Calculated properties

Cl6Na2PbSn (R3) by B3LYP+SOC => computed energy gap 4.10 eV
Cu3Ti2 (I4/mmm), strained +1.5% in shear between [001] and [100] by r2SCAN meta-GGA => electronic density of states near the Fermi level (within about 0.2 eV) 0.537 states/eV per atom, near-E_F spin polarization -18.37 %, largest on-site spin moment 0.516 Bohr magnetons
Co2Ti3V (P4/mmm) by r2SCAN meta-GGA => density ρ 6.18 g/cm^3
CaMgSi (Pnma), interstitial Si, in the growth that favours it most by r²SCAN with HSE06 band edges (remark: further charges may be stable) => defect formation energy with E_F halfway between the VBM and CBM 2.38 eV
SiS2-type beryllium dichloride by LAK => computed direct gap E_g^dir 7.39 eV
TiAl3-type Ga3Nb, uniaxial [001] strain of +1.6%, laterally clamped by DFT (PBEsol) => wavenumber of the lowest-lying optical phonon at the Brillouin zone centre (negative if imaginary) 80.34 cm-1, phonon-limited in-plane resistivity ρ_ab at 300 K 26.09 uOhm cm, phonon resistivity ρ_ph parallel to c at T = 300 K 25.14 uOhm cm, λ_e-ph 0.133, electronic MFP λ_e (T = 300 K) 23.73 nm
CsPaGeO5 (C2/c) by r²SCAN shifted to the HSE06 gap => photon energy at which the direct absorption coefficient reaches 1 μm⁻¹ 5.37 eV, computed blueshift of the absorption onset from the bandgap 0.35 eV, photon energy at which the direct absorption coefficient reaches 10 μm⁻¹ 5.64 eV, direct optical absorption coefficient α at λ = 589 nm 0.00 per μm, ideal solar cell efficiency for a 0.5 μm thick absorber with direct absorption only 0.0 %
InS6Sc3 (R3) by r2SCAN meta-GGA => highest linear electro-optical (Pockels) coefficient 1.27 pm/V, maximum electro-optic figure of merit n³r 26.5 pm/V, largest electro-optic n³r normalised to the permittivity along the field 1.34 pm/V
BrCl3KPdTl (Pm) by r2SCAN meta-GGA => mean atomic volume 31.1 Å³/atom
SrMgTe2 (R-3m), at 300 K by r²SCAN+rVV10 => phonon frequency below which 50% of the heat is carried 52 cm-1, phonon frequency below which 90% of the heat is carried 103 cm-1
AgBaInP2 (C2/m) by r²SCAN+rVV10 (remark: elastically unstable) => density ρ 5.36 g/cm^3
CaCu7Ni5 (Imm2) by r2SCAN meta-GGA => average Bader charge of Ca 1.38 e, average Bader charge of Ni -0.23 e, average Bader charge of Cu -0.04 e
CaV4O8 (Cm), (001) surface, ending in half a plane of O over V, O, O and O by r2SCAN meta-GGA => work function φ 4.75 eV
CoMo2Ni (Pmm2) by HSE06 hybrid DFT => electronic density of states near the Fermi level (within about 0.4 eV) 0.583 states/eV per atom
AuBaNSr (Cmcm) by r²SCANh => mean atomic volume 25.5 Å³/atom
Co3Ge2 (R-3m) by r2SCAN meta-GGA (remark: metallic, and in good metals electrons carry most of the heat) => bulk/shear modulus ratio 1.84, longitudinal wave speed c_L 5.65 km s⁻¹, shear wave velocity 3.18 km s⁻¹, average elastic wave velocity v_m 3.53 km s⁻¹, Debye characteristic temperature 448 K, minimal lattice thermal conductivity (k_min) 1.2 W/mK
C2GaNiW4 (P-6m2) by HSE06 hybrid DFT => wavenumber of the lowest-lying optical phonon at the Brillouin zone centre (negative if imaginary) 48.24 cm-1
HfV3P2 (I4mm) by HSE06 hybrid DFT => wavenumber of the lowest-lying optical phonon at the Brillouin zone centre (negative if imaginary) 119.1 cm-1
Bi5Ge2Sr4 (P2/m) by r²SCAN+rVV10 => minimum Ge–Ge interatomic distance 2.51 Å, NN Ge–Bi separation 2.93 Å, minimum Bi–Bi interatomic distance 3.22 Å, NN Sr–Ge separation 3.37 Å
IrOsSc2 (Fm-3m) by r2SCAN meta-GGA => volume-normalized absorption cross section of a small nanosphere in water (400–700 nm) 15 μm²/μm³, volume-normalized absorption cross section of a small nanosphere in water (700–1350 nm) 8.2 μm²/μm³
CuGa2Y8 (C2/m) by r2SCAN meta-GGA => shear modulus G 24.0 GPa, modulus of elasticity in tension 62.3 GPa, Poisson's ratio 0.30, density ρ 5.11 g/cm^3, modulus of hydrostatic compression 50.6 GPa, universal anisotropy 1.0
K4La3S8Sc (R-3m) by HSE06 hybrid DFT => computed band-gap energy (incl. SOC) 3.08 eV
Ba2CoReO6 (Fm-3m) by r²SCAN+U => CBM effective mass 1.10 m₀
KFeCr2O8 (C2/m) by r²SCAN+U (remark: without LO-TO splitting) => maximum zone-center phonon frequency (no LO-TO splitting) 1034 cm-1